Computed values

compound  symmetry  system  experiment  functional  Sommerfeld coefficient [mJ/(mol K²)]
Sc2FeIr  P4/mmm  -  -  PBEsol+DMFT  19.828
Mn  Im-3m  -  Mn (cubic): Sommerfeld coefficient 14 mJ/(mol K²)  PBEsol+DMFT  12.17
NbTaS2Se2  C2/m  -  -  PBEsol+DMFT  8.808
V3CrB8  P6/mmm  -  -  PBEsol+DMFT  18.72
TaMoRu3Pt3  P-6m2  -  -  PBEsol+DMFT  13.072
YCoSn  Pnma  (100) slab, 7.2 Å thick layer  -  PBEsol+DMFT  4.440
WMoIr2Co4  Amm2  -  -  PBEsol+DMFT  31.728
Nb3Se2  I4/mmm  -  -  PBEsol+DMFT  4.540